Fe3B4 [No. 71]
functional: DFT-r2SCAN
free-carrier plasma frequency: 3.51 eV
square root of the mean-square Fermi velocity: 3.74 ×10⁵ m/s
ρλ: 15.7 ×10⁻¹⁶ Ω m²
smallest principal plasma frequency: 1.72 eV
Drude plasma energy (maximum over directions): 4.89 eV
ρλ along the most favorable axis: 8.24 ×10⁻¹⁶ Ω m²

Ni2PdSb6 [P-31m]
functional: DFT-r2SCAN
elastic stiffness constant C11: 162 GPa
elastic stiffness constant C12: 54.8 GPa
elastic stiffness constant C13: 68.0 GPa
elastic stiffness constant C33: 127 GPa
elastic stiffness constant C44: 71.6 GPa
elastic stiffness constant C15: 9.3 GPa

Mg2VIr3 [No. 65]
functional: DFT-r2SCAN
free-carrier plasma frequency: 1.78 eV
square root of the mean-square Fermi velocity: 2.71 ×10⁵ m/s
ρλ: 56.9 ×10⁻¹⁶ Ω m²
smallest principal plasma frequency: 1.20 eV
Drude plasma energy (maximum over directions): 2.06 eV
ρλ along the most favorable axis: 43.2 ×10⁻¹⁶ Ω m²

rock-salt ScN [Fm-3m], Hf on Sc's site
functional: DFT-HSE06
remark: further charges may be stable
donor level (1+/0) above Ev: 0.92 eV
donor level (1+/0) below Ec: 0.00 eV

Ge7Si25 [No. 1], electron carriers
functional: r²SCAN + SOC
remark: The undoped crystal's own electrons and holes change the coefficient by 10 μV/K or more up to 10¹⁹ per cm³ at 900 K, and the second set's often at heavier doping and lower temperature too. Those values hang on the gap, and on giving electrons and holes the same relaxation time. r2SCAN usually makes a gap too narrow. HSE06 gives these bands a gap of 1.04 eV
Seebeck coefficient at 900 K and a carrier concentration of 1e+18 cm⁻³: -187 μV/K
Seebeck coefficient at 900 K and a carrier concentration of 1e+19 cm⁻³: -432 μV/K
Seebeck coefficient at 900 K and a carrier concentration of 1e+20 cm⁻³: -262 μV/K
Seebeck coefficient at 900 K and a carrier concentration of 1e+21 cm⁻³: -99 μV/K

perovskite calcium hafnate
functional: DFT-r2SCAN
energy above the ground-state hull: 0.0 meV/atom
cohesive energy (E_coh): 7.05 eV/atom
ρ: 6.98 g cm⁻³
ΔEf with SOC: -3.652 eV/atom
experiment: formation enthalpy -433 kcal/mol (298 K)

LaPdGaN [No. 129]
functional: DFT-r2SCAN
unscreened intraband plasma energy: 4.31 eV
smallest principal Drude plasma energy ħω_p: 3.83 eV
first (lowest) plasmon energy: 10.41 eV
fraction of incident sunlight absorbed by an opaque specimen: 57 %
T_lum (film thickness 10 nm): 57 %
spectral width of the indefinite-permittivity range: 0.00 eV

EuLuSi4N7 [No. 186], Mössbauer hyperfine parameters of 151Eu
functional: DFT-r2SCAN
Eu isomer shift δ (vs. EuF3): -14.3 mm/s
eQV_zz(Eu): 0.26 mm/s
main component Vzz of the EFG tensor at Eu: 0.20 ×10²¹ V/m²
EFG asymmetry parameter η at the Eu site: 0.00